Crystal; Symmetry; Functional; ε_∞; Refractive index; Optical birefringence; sub-gap reflectivity R; α_el [Å³ per formula unit]
monoclinic silver vanadium phosphorus oxide; C2/m; HSE; 4.06; 2.01; 0.156; 0.113; 14.7